1. Na3MnO4 (Pmn2_1, No. 31): r2SCAN+U (remark: the magnetic order is undecided) net moment 0.25 μB per atom
2. cubic rubidium telluride, -2% strain applied along the [001] axis: DFT-LDA energy relative to the unstrained cell 1.125 meV/atom, uniaxial stress, positive in tension -0.321 GPa